Crystal & Symmetry & Functional & Result \\
\hline
Sc$_3$Rh$_3$Ge$_2$Si & P$\bar{6}$2m, No. 189 & r2SCAN meta-GGA & zz component of the Ge electric-field-gradient tensor in its principal axis system -5.15 ×10²¹ V/m²; Ge quadrupolar asymmetry parameter η$_Q$ 0.00; magnitude of e²qQ/h at the Ge site 24.4 MHz; max. NQR freq. (Ge) 4.07 MHz; zz component of the Si electric-field-gradient tensor in its principal axis system -1.64 ×10²¹ V/m²; Si quadrupolar asymmetry parameter η$_Q$ 0.00 \\
YAsP$_4$ & P2$_1$/m, No. 11 & r2SCAN meta-GGA & zz component of the Y electric-field-gradient tensor in its principal axis system 5.51 ×10²¹ V/m²; Y quadrupolar asymmetry parameter η$_Q$ 0.01; zz component of the As electric-field-gradient tensor in its principal axis system -28.3 ×10²¹ V/m²; As quadrupolar asymmetry parameter η$_Q$ 0.32; magnitude of e²qQ/h at the As site 213 MHz; max. NQR freq. (As) 108 MHz \\
PuRe$_2$SiC & Cmcm, No. 63 & r2SCAN meta-GGA & zz component of the Re electric-field-gradient tensor in its principal axis system 14.4 ×10²¹ V/m²; Re quadrupolar asymmetry parameter η$_Q$ 0.82; magnitude of e²qQ/h at the Re site 674 MHz; max. NQR freq. (Re) 183 MHz; zz component of the Si electric-field-gradient tensor in its principal axis system 1.45 ×10²¹ V/m²; Si quadrupolar asymmetry parameter η$_Q$ 0.53 \\
Ta$_5$SnB$_2$ & I4/mcm, No. 140 & r2SCAN meta-GGA & zz component of the Sn electric-field-gradient tensor in its principal axis system 5.90 ×10²¹ V/m²; Sn quadrupolar asymmetry parameter η$_Q$ 0.00; zz component of the B electric-field-gradient tensor in its principal axis system 0.76 ×10²¹ V/m²; B quadrupolar asymmetry parameter η$_Q$ 0.10; magnitude of e²qQ/h at the B site 0.746 MHz; max. NQR freq. (B) 0.374 MHz \\
Na$_2$NpTi$_2$S$_6$ & C2/m, No. 12 & r2SCAN meta-GGA & zz component of the Na electric-field-gradient tensor in its principal axis system -0.40 ×10²¹ V/m²; Na quadrupolar asymmetry parameter η$_Q$ 0.46; magnitude of e²qQ/h at the Na site 1.00 MHz; max. NQR freq. (Na) 0.520 MHz; zz component of the Ti electric-field-gradient tensor in its principal axis system -3.52 ×10²¹ V/m²; Ti quadrupolar asymmetry parameter η$_Q$ 0.05 \\
SrGa$_2$ & Imma, No. 74 & r2SCAN meta-GGA & zz component of the Sr electric-field-gradient tensor in its principal axis system 2.98 ×10²¹ V/m²; Sr quadrupolar asymmetry parameter η$_Q$ 0.05; magnitude of e²qQ/h at the Sr site 22.0 MHz; max. NQR freq. (Sr) 3.66 MHz; zz component of the Ga electric-field-gradient tensor in its principal axis system -1.26 ×10²¹ V/m²; Ga quadrupolar asymmetry parameter η$_Q$ 0.17 \\
VMo$_2$Si$_6$ & C222, No. 21 & r2SCAN meta-GGA & zz component of the V electric-field-gradient tensor in its principal axis system -2.02 ×10²¹ V/m²; V quadrupolar asymmetry parameter η$_Q$ 0.32; magnitude of e²qQ/h at the V site 2.54 MHz; max. NQR freq. (V) 0.540 MHz; zz component of the Mo electric-field-gradient tensor in its principal axis system -3.46 ×10²¹ V/m²; Mo quadrupolar asymmetry parameter η$_Q$ 0.19 \\
Na$_2$Sn(C$_2$O$_4$)$_2$ & C2/c, No. 15 & r2SCAN meta-GGA & zz component of the Na electric-field-gradient tensor in its principal axis system -0.86 ×10²¹ V/m²; Na quadrupolar asymmetry parameter η$_Q$ 0.66; magnitude of e²qQ/h at the Na site 2.15 MHz; max. NQR freq. (Na) 1.15 MHz; zz component of the Sn electric-field-gradient tensor in its principal axis system -21.4 ×10²¹ V/m²; Sn quadrupolar asymmetry parameter η$_Q$ 0.51 \\
Ti2NiPt2CuAl2 & P-4m2 & r2SCAN meta-GGA & zz component of the Al electric-field-gradient tensor in its principal axis system 0.36 ×10²¹ V/m²; magnitude of e²qQ/h at the Al site 1.27 MHz; max. NQR freq. (Al) 0.380 MHz \\
ScTaCoRu & P4mm & r2SCAN meta-GGA & zz component of the Ru electric-field-gradient tensor in its principal axis system 1.62 ×10²¹ V/m²; Ru quadrupolar asymmetry parameter η$_Q$ 0.00; magnitude of e²qQ/h at the Ru site 18.0 MHz; max. NQR freq. (Ru) 5.39 MHz \\
Ba3Ga2As4 & C2/m & r2SCAN+rVV10 & zz component of the Ga electric-field-gradient tensor in its principal axis system -5.32 ×10²¹ V/m²; Ga quadrupolar asymmetry parameter η$_Q$ 0.26; magnitude of e²qQ/h at the Ga site 22.0 MHz; max. NQR freq. (Ga) 11.1 MHz \\
Mg$_8$RuSn$_2$ & Immm, No. 71 & r2SCAN meta-GGA & zz component of the Ru electric-field-gradient tensor in its principal axis system -6.41 ×10²¹ V/m²; Ru quadrupolar asymmetry parameter η$_Q$ 0.66; magnitude of e²qQ/h at the Ru site 71.3 MHz; max. NQR freq. (Ru) 20.0 MHz; zz component of the Sn electric-field-gradient tensor in its principal axis system -7.27 ×10²¹ V/m²; Sn quadrupolar asymmetry parameter η$_Q$ 0.20 \\
Li$_2$Se$_2$O$_7$ & Pnma, No. 62 & r2SCAN meta-GGA & zz component of the Li electric-field-gradient tensor in its principal axis system 0.061 ×10²¹ V/m²; Li quadrupolar asymmetry parameter η$_Q$ 0.66; magnitude of e²qQ/h at the Li site 0.059 MHz; max. NQR freq. (Li) 0.032 MHz \\
MgRu$_4$Si$_3$ & P4/mmm, No. 123 & r2SCAN meta-GGA & zz component of the Mg electric-field-gradient tensor in its principal axis system -0.21 ×10²¹ V/m²; Mg quadrupolar asymmetry parameter η$_Q$ 0.00; magnitude of e²qQ/h at the Mg site 1.01 MHz; max. NQR freq. (Mg) 0.302 MHz; zz component of the Ru electric-field-gradient tensor in its principal axis system -1.43 ×10²¹ V/m²; Ru quadrupolar asymmetry parameter η$_Q$ 0.10 \\
MgPd$_6$In & I4mm, No. 107 & r2SCAN meta-GGA & zz component of the Mg electric-field-gradient tensor in its principal axis system 0.03 ×10²¹ V/m²; zz component of the In electric-field-gradient tensor in its principal axis system -0.82 ×10²¹ V/m²; In quadrupolar asymmetry parameter η$_Q$ 0.00; magnitude of e²qQ/h at the In site 15.3 MHz; max. NQR freq. (In) 2.55 MHz \\
GdRhSi$_3$ & I4mm, No. 107 & r2SCAN meta-GGA & zz component of the Gd electric-field-gradient tensor in its principal axis system 4.06 ×10²¹ V/m²; Gd quadrupolar asymmetry parameter η$_Q$ 0.00; magnitude of e²qQ/h at the Gd site 125 MHz; max. NQR freq. (Gd) 62.3 MHz; zz component of the Rh electric-field-gradient tensor in its principal axis system -3.60 ×10²¹ V/m²; Rh quadrupolar asymmetry parameter η$_Q$ 0.00 \\
ScFeRu & Imma, No. 74 & r2SCAN meta-GGA & zz component of the Sc electric-field-gradient tensor in its principal axis system 0.22 ×10²¹ V/m²; Sc quadrupolar asymmetry parameter η$_Q$ 0.83; magnitude of e²qQ/h at the Sc site 1.16 MHz; max. NQR freq. (Sc) 0.230 MHz; zz component of the Fe electric-field-gradient tensor in its principal axis system -4.53 ×10²¹ V/m²; Fe quadrupolar asymmetry parameter η$_Q$ 0.07 \\
CaPdZnSi$_2$ & I$\bar{4}$m2, No. 119 & r2SCAN meta-GGA & zz component of the Si electric-field-gradient tensor in its principal axis system 0.23 ×10²¹ V/m²; Si quadrupolar asymmetry parameter η$_Q$ 0.73 \\
Rb$_3$Bi$_2$SbTe$_6$ & C2/m, No. 12 & r2SCAN+rVV10 & zz component of the Bi electric-field-gradient tensor in its principal axis system 1.34 ×10²¹ V/m²; Bi quadrupolar asymmetry parameter η$_Q$ 0.03; magnitude of e²qQ/h at the Bi site 13.7 MHz; max. NQR freq. (Bi) 2.29 MHz; zz component of the Sb electric-field-gradient tensor in its principal axis system 0.74 ×10²¹ V/m²; Sb quadrupolar asymmetry parameter η$_Q$ 0.03 \\
MgZr(BO$_3$)$_2$ & R$\bar{3}$, No. 148 & r2SCAN meta-GGA & zz component of the Mg electric-field-gradient tensor in its principal axis system -0.43 ×10²¹ V/m²; Mg quadrupolar asymmetry parameter η$_Q$ 0.00; magnitude of e²qQ/h at the Mg site 2.07 MHz; max. NQR freq. (Mg) 0.620 MHz; zz component of the Zr electric-field-gradient tensor in its principal axis system -5.83 ×10²¹ V/m²; Zr quadrupolar asymmetry parameter η$_Q$ 0.00 \\
Tl2FeSnF6 & Pmmn & r2SCAN+U & zz component of the Tl electric-field-gradient tensor in its principal axis system -10.3 ×10²¹ V/m²; Tl quadrupolar asymmetry parameter η$_Q$ 0.98; zz component of the Fe electric-field-gradient tensor in its principal axis system 21.6 ×10²¹ V/m²; Fe quadrupolar asymmetry parameter η$_Q$ 0.19; zz component of the Sn electric-field-gradient tensor in its principal axis system -18.4 ×10²¹ V/m²; Sn quadrupolar asymmetry parameter η$_Q$ 0.30 \\
BaPdZnGa$_2$ & I$\bar{4}$m2, No. 119 & r2SCAN meta-GGA & zz component of the Ba electric-field-gradient tensor in its principal axis system -3.77 ×10²¹ V/m²; Ba quadrupolar asymmetry parameter η$_Q$ 0.00; magnitude of e²qQ/h at the Ba site 21.5 MHz; max. NQR freq. (Ba) 10.8 MHz; zz component of the Pd electric-field-gradient tensor in its principal axis system 10.1 ×10²¹ V/m²; Pd quadrupolar asymmetry parameter η$_Q$ 0.00 \\
BaV2SiO8 & C2/m & r2SCAN meta-GGA & zz component of the Ba electric-field-gradient tensor in its principal axis system -13.7 ×10²¹ V/m²; Ba quadrupolar asymmetry parameter η$_Q$ 0.11; magnitude of e²qQ/h at the Ba site 78.4 MHz; max. NQR freq. (Ba) 39.3 MHz; zz component of the V electric-field-gradient tensor in its principal axis system 0.64 ×10²¹ V/m²; V quadrupolar asymmetry parameter η$_Q$ 0.03 \\
Y$_3$CrO$_6$ & R$\bar{3}$, No. 148 & r2SCAN+U & zz component of the Y electric-field-gradient tensor in its principal axis system -6.15 ×10²¹ V/m²; Y quadrupolar asymmetry parameter η$_Q$ 0.35 \\